DFT results

Formula	Symmetry	Theory	Result
Ti2CuAl	P4/mmm	PET-OMat-S (machine-learned potential)	unit cell volume (Z = 1) 60.85 Å³
selenium dioxide	P2_12_12_1	r2SCAN meta-GGA	unit cell volume 182.7 Å³; number of formula units Z 4